Computed values

r²SCAN with HSE06 band edges predicts that substitutional phosphorus on the silicon site in monoclinic Cu$_2$CdSiSeS$_3$ (No. 8) (under the most favorable growth conditions for the defect) has a formation energy (charge +1, Fermi level at VBM) of 1.11 eV, a formation energy (charge 0, Fermi level at VBM) of 2.70 eV, a formation energy (charge -1, Fermi level at VBM) of 4.38 eV and a formation energy (charge -2, Fermi level at VBM) of 6.86 eV.
r²SCAN+rVV10 with HSE06 band edges predicts that substitutional nitrogen on the selenium site in tetragonal In$_2$GeSe (No. 122) (under the most favorable growth conditions for the defect) has a formation energy (charge 0, Fermi level at VBM) of 2.39 eV and a formation energy (charge -1, Fermi level at VBM) of 2.43 eV.
r²SCAN with HSE06 band edges gives Si vacancy in Cd2Si2AsP3 (C2) (in the growth that favours it most) (remark: further charges may be stable) a formation energy (charge -3, Fermi level at VBM) of 6.93 eV and a formation energy (charge -4, Fermi level at VBM) of 8.58 eV.
r²SCAN with HSE06 band edges predicts that a molybdenum interstitial in orthorhombic Si$_2$ON$_2$ (No. 36) (under the most favorable growth conditions for the defect) (remark: further charges may be stable) has a formation energy (charge +4, Fermi level at VBM) of -0.27 eV, a formation energy (charge +3, Fermi level at VBM) of -0.77 eV, a formation energy (charge +2, Fermi level at VBM) of 0.41 eV, a formation energy (charge +1, Fermi level at VBM) of 3.53 eV, a formation energy (charge 0, Fermi level at VBM) of 6.50 eV and a formation energy (charge -1, Fermi level at VBM) of 10.74 eV.
r²SCAN with HSE06 band edges predicts that an oxygen monovacancy in monoclinic Ba$_5$SrO$_6$ (No. 12) (Wyckoff site 8j, x = 0.24, y = 0.34, z = 0.74, optimal growth conditions for forming the defect) (remark: further charges may be stable) has a formation energy (charge +2, Fermi level at VBM) of -5.11 eV and a formation energy (charge +1, Fermi level at VBM) of -2.62 eV.
r²SCAN with HSE06 band edges predicts that Hᵢ in KZn₄P₃ (R3̄m) (at the chemical potential limit most favorable to the defect) has a formation energy (charge +1, Fermi level at VBM) of 0.85 eV and a formation energy (charge -1, Fermi level at VBM) of 2.35 eV.
r²SCAN with HSE06 band edges predicts that a hafnium monovacancy in orthorhombic LaCuHf$_2$N$_4$ (No. 63) (at the chemical potentials of the host's decomposition phases) has a formation energy (charge -3, Fermi level at VBM) of 5.14 eV and a formation energy (charge -4, Fermi level at VBM) of 6.06 eV.
r²SCAN+rVV10 with HSE06 band edges predicts that a titanium monovacancy in monoclinic Pb$_2$Ti$_3$O$_8$ (No. 12) (Wyckoff position 4h (0, 0.26, 0.5), at the chemical potential limit most favourable to the defect) (remark: further charges may be stable) has a formation energy (charge -4, Fermi level at VBM) of 5.55 eV.
r²SCAN with HSE06 band edges predicts that Al on Si's site in Zn2GeSiP4 (I-4) (in the growth that favours it most) has a formation energy (charge 0, Fermi level at VBM) of 0.99 eV and a formation energy (charge -1, Fermi level at VBM) of 1.03 eV.
r²SCAN with HSE06 band edges predicts that substitutional zinc on the magnesium site in rhombohedral MgCN$_2$ (No. 166) (under the most favorable growth conditions for the defect) has a formation energy (charge 0, Fermi level at VBM) of 1.75 eV, a formation energy (charge -1, Fermi level at VBM) of 6.47 eV and a formation energy (charge -2, Fermi level at VBM) of 11.38 eV.
r²SCAN with HSE06 band edges predicts that substitutional lithium on the zinc site in tetragonal ZnAl$_2$GeN$_4$ (No. 121) (at the chemical potentials of the host's decomposition phases) (remark: further charges may be stable) has a formation energy (charge 0, Fermi level at VBM) of 2.29 eV and a formation energy (charge -1, Fermi level at VBM) of 3.24 eV.
r²SCAN+rVV10 with HSE06 band edges gives a hydrogen interstitial in tetragonal ThNI (No. 129) (under the most favorable growth conditions for the defect) a formation energy (charge +1, Fermi level at VBM) of -0.45 eV, a formation energy (charge 0, Fermi level at VBM) of 2.70 eV and a formation energy (charge -1, Fermi level at VBM) of 4.34 eV.
r²SCAN+rVV10 with HSE06 band edges gives substitutional arsenic on the germanium site in rhombohedral ordered GeTe$_{0.5}$Se$_{0.5}$ (No. 160) (under growth conditions most conducive to the defect, on the 3a site at (0, 0, 0.17)) a formation energy (charge +1, Fermi level at VBM) of 0.67 eV, a formation energy (charge 0, Fermi level at VBM) of 0.36 eV and a formation energy (charge -1, Fermi level at VBM) of 0.37 eV.
r²SCAN+rVV10 with HSE06 band edges predicts that antisite sulfur on the tungsten sublattice in tungstenite (WS$_2$) (No. 194) (under the most favorable growth conditions for the defect) has a formation energy (charge +2, Fermi level at VBM) of 4.16 eV, a formation energy (charge +1, Fermi level at VBM) of 3.83 eV, a formation energy (charge 0, Fermi level at VBM) of 3.45 eV, a formation energy (charge -1, Fermi level at VBM) of 4.33 eV and a formation energy (charge -2, Fermi level at VBM) of 5.87 eV.
r²SCAN with HSE06 band edges gives substitutional zirconium on the yttrium site in tetragonal YSF (under the most favorable growth conditions for the defect) (remark: further charges may be stable) a formation energy (charge +1, Fermi level at VBM) of -1.17 eV and a formation energy (charge 0, Fermi level at VBM) of 1.00 eV.
r²SCAN+rVV10 with HSE06 band edges gives Mn on Al's site in Al2SbAs (P-4m2) (in the growth that favours it most) a formation energy (charge +2, Fermi level at VBM) of 1.70 eV and a formation energy (charge -1, Fermi level at VBM) of 1.44 eV.
r²SCAN with HSE06 band edges gives a silicon interstitial in triclinic La$_2$Si$_2$O$_7$ (No. 1) (under the most favorable growth conditions for the defect) (remark: further charges may be stable) a formation energy (charge +4, Fermi level at VBM) of -11.05 eV, a formation energy (charge +3, Fermi level at VBM) of -7.04 eV, a formation energy (charge +2, Fermi level at VBM) of -4.14 eV, a formation energy (charge +1, Fermi level at VBM) of 0.41 eV and a formation energy (charge 0, Fermi level at VBM) of 5.08 eV.
r²SCAN with HSE06 band edges gives K on Na's site in KNa2YSi6O15 (Imma) (in the growth that favours it most) a formation energy (charge 0, Fermi level at VBM) of 0.36 eV.
r²SCAN with HSE06 band edges predicts that an oxygen monovacancy in δ-BiB$_3$O$_6$ (under growth conditions most conducive to the defect, on the 4a site at (0.21, 0.31, 0.54)) has a formation energy (charge +2, Fermi level at VBM) of -4.55 eV, a formation energy (charge +1, Fermi level at VBM) of -0.88 eV, a formation energy (charge 0, Fermi level at VBM) of 2.53 eV, a formation energy (charge -1, Fermi level at VBM) of 7.27 eV and a formation energy (charge -2, Fermi level at VBM) of 12.08 eV.
r²SCAN with HSE06 band edges gives substitutional calcium on the sodium site in cubic antiperovskite Na$_3$OCl (under the most favorable growth conditions for the defect) (remark: further charges may be stable) a formation energy (charge +1, Fermi level at VBM) of -1.65 eV and a formation energy (charge 0, Fermi level at VBM) of 1.90 eV.
r²SCAN with HSE06 band edges gives Mg on Cu's site in La3CuGeS7 (P63) (in the growth that favours it most) a formation energy (charge +1, Fermi level at VBM) of -0.81 eV and a formation energy (charge -1, Fermi level at VBM) of 4.04 eV.
r²SCAN with HSE06 band edges gives antisite selenium on the sulfur sublattice in cubic ordered ZnSe$_{0.75}$S$_{0.25}$ (No. 215) (under the most favorable growth conditions for the defect) a formation energy (charge 0, Fermi level at VBM) of -0.09 eV.
r²SCAN with HSE06 band edges predicts that substitutional phosphorus on the zirconium site in ferroelectric orthorhombic ZrO$_2$ (under the most favorable growth conditions for the defect) (remark: further charges may be stable) has a formation energy (charge 0, Fermi level at VBM) of 3.38 eV and a formation energy (charge -1, Fermi level at VBM) of 6.35 eV.
r²SCAN with HSE06 band edges gives a selenium interstitial in tetragonal ordered ZnTe$_{0.2}$Se$_{0.8}$ (No. 119) (under the most favorable growth conditions for the defect) a formation energy (charge +1, Fermi level at VBM) of 2.24 eV, a formation energy (charge 0, Fermi level at VBM) of 2.55 eV, a formation energy (charge -1, Fermi level at VBM) of 5.58 eV and a formation energy (charge -2, Fermi level at VBM) of 7.30 eV.
r²SCAN with HSE06 band edges gives substitutional fluorine on the sulfur site in tetragonal PtS (No. 84) (under the most favorable growth conditions for the defect) a formation energy (charge +1, Fermi level at VBM) of 0.45 eV and a formation energy (charge 0, Fermi level at VBM) of 1.66 eV.
r²SCAN with HSE06 band edges predicts that interstitial Li in B-type Sc2O3 (C2/m) (in the growth that favours it most) (remark: further charges may be stable) has a formation energy (charge +1, Fermi level at VBM) of -3.04 eV.
r²SCAN+rVV10 with HSE06 band edges gives antisite tellurium on the cadmium sublattice in orthorhombic Cd$_3$TeS$_2$ (No. 43) (16b site (0.02, 0.08, 0.51), under growth conditions most favorable to the defect) a formation energy (charge +2, Fermi level at VBM) of 0.53 eV, a formation energy (charge +1, Fermi level at VBM) of 0.90 eV, a formation energy (charge 0, Fermi level at VBM) of 1.78 eV, a formation energy (charge -1, Fermi level at VBM) of 3.16 eV and a formation energy (charge -2, Fermi level at VBM) of 4.96 eV.
r²SCAN+rVV10 with HSE06 band edges gives a selenium interstitial in zinc-blende CdSe (under the most favorable growth conditions for the defect) a formation energy (charge +2, Fermi level at VBM) of 1.08 eV, a formation energy (charge +1, Fermi level at VBM) of 1.08 eV and a formation energy (charge 0, Fermi level at VBM) of 1.48 eV.
r²SCAN with HSE06 band edges gives a zinc interstitial in monoclinic RbZn$_4$(BO$_3$)$_3$ (No. 13) (under the most favorable growth conditions for the defect) (remark: further charges may be stable) a formation energy (charge +2, Fermi level at VBM) of -3.75 eV and a formation energy (charge 0, Fermi level at VBM) of 2.58 eV.
r²SCAN with HSE06 band edges gives Zn vacancy in Zn2AlO2N (Cmc21) (in equilibrium with the phases into which the crystal would decompose) a formation energy (charge +4, Fermi level at VBM) of 4.96 eV, a formation energy (charge +2, Fermi level at VBM) of 4.74 eV, a formation energy (charge +1, Fermi level at VBM) of 5.21 eV and a formation energy (charge -1, Fermi level at VBM) of 5.96 eV.
r²SCAN with HSE06 band edges predicts that substitutional phosphorus on the sulfur site in rhombohedral Au$_3$SbS$_3$ (No. 161) (under the most favorable growth conditions for the defect) has a formation energy (charge +1, Fermi level at VBM) of 0.60 eV, a formation energy (charge 0, Fermi level at VBM) of 1.04 eV, a formation energy (charge -1, Fermi level at VBM) of 2.06 eV and a formation energy (charge -3, Fermi level at VBM) of 6.68 eV.
r²SCAN with HSE06 band edges gives substitutional europium on the aluminum site in monoclinic Al$_7$BN$_8$ (No. 8) (4b site (0.34, 0.24, 0.17), under growth conditions most favorable to the defect) a formation energy (charge +3, Fermi level at VBM) of 0.74 eV, a formation energy (charge +2, Fermi level at VBM) of 0.74 eV, a formation energy (charge +1, Fermi level at VBM) of 1.17 eV, a formation energy (charge 0, Fermi level at VBM) of 2.63 eV, a formation energy (charge -1, Fermi level at VBM) of 5.43 eV and a formation energy (charge -2, Fermi level at VBM) of 11.14 eV.